DFT results

| Formula | Symmetry | Case | observed | Method | Remark | Result |
|---|---|---|---|---|---|---|
| Pd4BiSb12 | Im-3, no. 204 | - | - | r2SCAN+rVV10 | - | E above hull 72 meV/atom; crystal binding energy relative to isolated atoms 3.35 eV atom⁻¹; density of states at the Fermi level 0.55 per eV per atom; Sommerfeld constant without mass enhancement 22.1 mJ/(mol K²); ρ_calc 8.13 g/cm^3; formation energy with SOC -0.188 eV atom⁻¹ |
| HfNbN2 | Pmma | - | - | PBEsol+DMFT | - | Sommerfeld coefficient 3.940 mJ/(mol K²) |
| Au2Al3Si5 | P2/c, no. 13 | - | - | PET-MAD, harmonic, on a structure that the potential relaxed and DFT didn't | - | upper-to-lower edge frequency ratio of the lowest phonon band gap (machine-learning potential, 1 if no gap) 1; vibrational zero-point energy calculated with a machine learning force field 47.9 meV/atom; MLIP vibrational entropy S_vib at 298 K 258 J/(mol K) |
| Rb2Mg2S3 | C2/m, no. 12 | - | - | r2SCAN, harmonic, at constant volume | - | molar heat capacity at constant volume at 298 K (harmonic, r²SCAN) 160.3 J/(mol K) |
| P-Ti3AlC | - | - | - | PET-OMAD-S (machine-learned potential) | - | direction-averaged CLTE at room temperature 5.869 ppm/°C; Grüneisen parameter at room temperature 1.105; isobaric heat capacity C_p at room temperature 101.85 J/(mol K); entropy at 298.15 K 104.15 J/(mol K) |
| Mn2Pt8Zn | C2/m, no. 12 | - | - | DFT (r2SCAN) | - | E above hull 73 meV/atom; crystal binding energy relative to isolated atoms 5.28 eV atom⁻¹; density of states at the Fermi level 0.71 per eV per atom; Sommerfeld constant without mass enhancement 18.3 mJ/(mol K²); ρ_calc 17.53 g/cm^3; formation energy with SOC -0.407 eV atom⁻¹ |
| Co2Ni2Ir5 | C2/m, no. 12 | - | - | DFT (r2SCAN) | - | E above hull 67 meV/atom; crystal binding energy relative to isolated atoms 5.99 eV atom⁻¹; density of states at the Fermi level 1.02 per eV per atom; Sommerfeld constant without mass enhancement 21.60 mJ/(mol K²); ρ_calc 17.1 g/cm^3; formation energy with SOC 0.045 eV atom⁻¹ |
| Cu12Ga3Al | P4/mmm | - | - | DFT (r2SCAN) | - | E above hull 10 meV/atom; crystal binding energy relative to isolated atoms 3.80 eV atom⁻¹; density of states at the Fermi level 0.27 per eV per atom; Sommerfeld constant without mass enhancement 10.4 mJ/(mol K²); ρ_calc 8.55 g/cm^3 |
| non-crystalline Ga2O3-doped ZnO (22.7 mol% Ga2O3) | - | - | - | r2SCAN+rVV10 | a learned potential made the glass | phonon entropy S_ph (T = 300 K) 2.66 k_B per atom; zero-point energy (ZPE) 63.1 meV/atom |
| AuP | Imma, no. 74 | - | - | DFT (r2SCAN) | - | heat capacity C_v at 50 K 19.0 J/(mol K); heat capacity C_v at 100 K 27.8 J/(mol K); heat capacity C_v at 200 K 38.6 J/(mol K); heat capacity C_v at 298 K 43.6 J/(mol K); heat capacity C_v at 600 K 48.2 J/(mol K); heat capacity C_v at 1000 K 49.2 J/(mol K) |
| ErAgTe2 | P-421m | - | - | r2SCAN+rVV10 | - | heat capacity C_v at 50 K 57.2 J/(mol K); heat capacity C_v at 100 K 84.4 J/(mol K); heat capacity C_v at 200 K 95.6 J/(mol K); heat capacity C_v at 298 K 97.6 J/(mol K); heat capacity C_v at 600 K 99.2 J/(mol K); heat capacity C_v at 1000 K 99.6 J/(mol K) |
| C6H8BKN4 | Cmc2_1, no. 36 | - | - | r2SCAN+rVV10 | - | heat capacity C_v at 50 K 50 J/(mol K); heat capacity C_v at 100 K 90 J/(mol K); heat capacity C_v at 200 K 136 J/(mol K); heat capacity C_v at 298 K 186 J/(mol K); heat capacity C_v at 600 K 316 J/(mol K); heat capacity C_v at 1000 K 396 J/(mol K) |
| cubic PbMoO3 | - | - | - | PBEsol+DMFT | - | Sommerfeld coefficient 8.160 mJ/(mol K²) |
| WCl3 | P1 | - | - | r2SCAN+U+rVV10 | - | heat capacity C_v at 50 K 27.2 J/(mol K); heat capacity C_v at 100 K 55.6 J/(mol K); heat capacity C_v at 200 K 82.4 J/(mol K); heat capacity C_v at 298 K 91.2 J/(mol K); heat capacity C_v at 600 K 97.6 J/(mol K); heat capacity C_v at 1000 K 98.8 J/(mol K) |
| Ag4HfTe4 | I-42m, no. 121 | - | - | r2SCAN+rVV10 | - | vibrational entropy at 50 K 95.4 J/(mol K); vibrational entropy at 100 K 203.4 J/(mol K); vibrational entropy at 200 K 342.0 J/(mol K); vibrational entropy at 298 K 428.4 J/(mol K); vibrational entropy at 600 K 583.2 J/(mol K); vibrational entropy at 1000 K 697.5 J/(mol K) |
| Co7Ga3 | C2/m, no. 12 | - | - | PBEsol+DMFT | - | Sommerfeld coefficient 171.1 mJ/(mol K²) |
| Pd5Bi6 | Immm, no. 71 | - | - | DFT (r2SCAN) | - | E above hull 114 meV/atom; crystal binding energy relative to isolated atoms 3.27 eV atom⁻¹; density of states at the Fermi level 0.42 per eV per atom; Sommerfeld constant without mass enhancement 10.8 mJ/(mol K²); ρ_calc 11.79 g/cm^3; formation energy with SOC -0.100 eV atom⁻¹ |
| ZnGaON | Pca2_1, no. 29 | - | - | DFT (r2SCAN) | - | heat capacity C_v at 50 K 11.2 J/(mol K); heat capacity C_v at 100 K 31.2 J/(mol K); heat capacity C_v at 200 K 58.8 J/(mol K); heat capacity C_v at 298 K 74.8 J/(mol K); heat capacity C_v at 600 K 92.0 J/(mol K); heat capacity C_v at 1000 K 96.8 J/(mol K) |
| Sc2Se2Te | Immm | - | - | PET-OMAD-S (machine-learned potential) | - | frequency of the lowest Γ-point optical mode (negative values denote imaginary frequencies) 45.07 cm^-1; direction-averaged CLTE at room temperature 12.79 ppm/°C; Grüneisen parameter at room temperature 0.994; isobaric heat capacity C_p at room temperature 120.05 J/(mol K); entropy at 298.15 K 188.85 J/(mol K) |
| ZrGeTeSe3 | Cmc2_1, no. 36 | - | - | r2SCAN+rVV10 | - | vibrational entropy at 50 K 28.2 J/(mol K); vibrational entropy at 100 K 81.6 J/(mol K); vibrational entropy at 200 K 165.0 J/(mol K); vibrational entropy at 298 K 220.8 J/(mol K); vibrational entropy at 600 K 322.2 J/(mol K); vibrational entropy at 1000 K 398.4 J/(mol K) |
| PdAuAl | P-1, no. 2 | - | - | DFT (r2SCAN) | - | E above hull 69 meV/atom; crystal binding energy relative to isolated atoms 4.26 eV atom⁻¹; density of states at the Fermi level 0.27 per eV per atom; Sommerfeld constant without mass enhancement 1.95 mJ/(mol K²); ρ_calc 11.81 g/cm^3; formation energy with SOC -0.565 eV atom⁻¹ |
| Tl2TcF6 | P-3m1, no. 164 | - | - | DFT (r2SCAN) | - | vibrational entropy at 50 K 70.2 J/(mol K); vibrational entropy at 100 K 144.9 J/(mol K); vibrational entropy at 200 K 251.1 J/(mol K); vibrational entropy at 298 K 325.8 J/(mol K); vibrational entropy at 600 K 470.7 J/(mol K); vibrational entropy at 1000 K 583.2 J/(mol K) |
| CrRhSnO6 | P4_2nm, no. 102 | - | - | r2SCAN+U | - | E above hull 67 meV/atom; density of states at the Fermi level 0.06 per eV per atom; Sommerfeld constant without mass enhancement 1.17 mJ/(mol K²); ρ_calc 6.36 g/cm^3; formation energy with SOC -1.633 eV atom⁻¹ |
| Ti2RhIr | Fm-3m, no. 225 | - | - | DFT (r2SCAN) | - | E above hull 52 meV/atom; crystal binding energy relative to isolated atoms 6.33 eV atom⁻¹; density of states at the Fermi level 0.90 per eV per atom; Sommerfeld constant without mass enhancement 8.48 mJ/(mol K²); ρ_calc 10.92 g/cm^3; formation energy with SOC -0.842 eV atom⁻¹ |
| Co2IrSi2 | P3m1 | - | - | PBEsol+DMFT | - | Sommerfeld coefficient 15.070 mJ/(mol K²) |
| TiCo2Si | - | (110)-oriented slab, about 8 Å thick, with Fe for the outermost Co | - | PBEsol+DMFT | - | Sommerfeld coefficient 11.524 mJ/(mol K²) |
| V7Au | Pm-3, no. 200 | - | - | DFT (r2SCAN) | - | E above hull 0.0 meV/atom; crystal binding energy relative to isolated atoms 4.59 eV atom⁻¹; density of states at the Fermi level 1.19 per eV per atom; Sommerfeld constant without mass enhancement 22.48 mJ/(mol K²); ρ_calc 8.35 g/cm^3; formation energy with SOC -0.093 eV atom⁻¹ |
| VW3Se7Te | P3m1 | - | - | PBEsol+DMFT | - | Sommerfeld coefficient 15.82 mJ/(mol K²) |
| ScMgSn | P4/nmm | - | - | DFT (r2SCAN) | - | E above hull 80 meV/atom; crystal binding energy relative to isolated atoms 3.45 eV atom⁻¹; density of states at the Fermi level 0.52 per eV per atom; Sommerfeld constant without mass enhancement 3.66 mJ/(mol K²); ρ_calc 4.52 g/cm^3; formation energy with SOC -0.452 eV atom⁻¹ |
| Y2Zn6Sn3 | P-62m, no. 189 | - | - | DFT (r2SCAN) | - | E above hull 107 meV/atom; crystal binding energy relative to isolated atoms 2.74 eV atom⁻¹; density of states at the Fermi level 0.20 per eV per atom; Sommerfeld constant without mass enhancement 5.3 mJ/(mol K²); ρ_calc 6.83 g/cm^3; formation energy with SOC -0.299 eV atom⁻¹ |
| SrPdCuAsSb | P4/nmm, no. 129 | (100) face, 4.5 Å film | - | PBEsol+DMFT | - | Sommerfeld coefficient 3.320 mJ/(mol K²) |
| Ti2GeC MAX phase | P63/mmc | - | Sommerfeld coefficient = 4.8 mJ/(mol K²) (MAX phase, low-temperature heat capacity) | PBEsol+DMFT at 600 K with a fixed double counting | - | relative DMFT spectral weight of the magnetic ions at the poorer gap edge (taken as 0 for no gap or a gap set by a wide band) 0.00 %; electronic heat capacity coefficient by DMFT 5.28 mJ/(mol K²) |